Simulation summary

SrPrCoO4 (I4mm) / r2SCAN+U / Γ_4ph/Γ_total of heat-carrying phonons at room temperature (r2SCAN+U, BTE) 5.3 % / enhancement of lattice thermal conductivity by isotopic purification at room temperature (r2SCAN+U) 0.16 %
Cd3Lu4Ga (P4/mmm) / r²SCAN / average volume per atom 23 Å³/atom
Li4Ba3Bi4 (Immm) / r2SCAN+rVV10 / mass per unit volume 6.40 g/cm^3 / decomposition energy ΔEd (compound minus competing phases) -8 meV/atom / E_coh per atom 3.08 eV/atom / density of states at the Fermi level 0.14 per eV per atom
Al2GaP2As (I4mm) / r²SCAN / average volume per atom 17 Å³/atom
NaTaBr6 (R-3) / r2SCAN+rVV10 / DOS effective mass md* of the conduction band 5.0 m_e / conduction-band effective DOS at room temperature 2.8e+20 per cm³ / CB1–CB2 separation 0.10 eV / effective mass of a hole (m*h) 2.5 m_e / density of states effective mass of holes 5.8 m_e / effective DOS Nv (T = 300 K) 3.5e+20 per cm³
Ca2MgZn2 (Cmmm) / r²SCAN / interband ε2 at 0.5 eV 76 / interband ε2 at 0.75 eV 61 / interband ε2 at 1 eV 21 / interband ε2 at 1.25 eV 14 / interband ε2 at 1.5 eV 11 / interband ε2 at 2 eV 9.4
CuHg2AlS4 (I-4) / r2SCAN shifted to the HSE06 gap / refractive index in the long-wavelength limit 2.68 / high-frequency relative permittivity 7.16 / RI at 589 nm 2.85 / birefringence Δn at long wavelengths 0.100 / birefringence Δn at 589 nm 0.088 / optical absorption edge at 1 μm⁻¹ (direct transitions only) 1.36 eV
KCuHfS3 (Cmcm) / r²SCAN / bulk modulus 45 GPa
PbCd2SeTe2 (P3m1), under an applied pressure of 2 GPa / HSE06 / average volume per atom 35 Å³/atom
Rb2Se3 (Cmc21) / r2SCAN+rVV10 / avg. on-site spring constant k of Rb 32 N/m / avg. on-site spring constant k of Se 90 N/m
LaGaOSe2 (P4/nmm) / r²SCAN / mass per unit volume 5.935 g/cm^3 / avg. NN distance rNN 2.362 Å / a-axis length 4.080 Å / cell parameter along the c axis 12.86 Å / mean bond length between the Ga site and its 6 nearest neighbours 2.714 Å
LaCu4GeP2 (P4/nmm) / r²SCAN / interband ε2 at 3 eV 12 / interband ε2 at 5 eV 7.9
MgB4 (Pnma) / PET-MAD (a learned potential that was trained on r2SCAN), at its own relaxed structure and not DFT's / E_form -0.2 eV/atom [experimental value: formation enthalpy = -105.1 kJ/mol, or -0.2179 eV/atom (298 K)]
CsIO3 (Pmn21), at 300 kelvin / r²SCAN / upper cut-off frequency enclosing 50% of the integrated spectral thermal conductivity κ(ω) 37 cm-1 / upper cut-off frequency enclosing 90% of the integrated spectral thermal conductivity κ(ω) 85 cm-1
Sr2In2Al2Te5Se3 (P1) / PET-MAD-S 1.6 (machine-learned potential) / bulk modulus 26 GPa
Ba2NiPdSb2 (P-6m2) / r2SCAN+rVV10 / net magnetization 0.036 T / spin polarization at EF -48 %